Compound  Theory  Valence band step from KNbO$_{3}$ to KTa$_{0.25}$Nb$_{0.75}$O$_{3}$ [eV]  Calculated E$_{g}$(KTa$_{0.25}$Nb$_{0.75}$O$_{3}$) [eV]  Calculated E$_{g}$(KNbO$_{3}$) [eV]
interface of KTa$_{0.25}$Nb$_{0.75}$O$_{3}$ with KNbO$_{3}$, strained to KTa$_{0.25}$Nb$_{0.75}$O$_{3}$ (001)  a dielectric-dependent hybrid with spin–orbit coupling  -0.046  3.019  2.891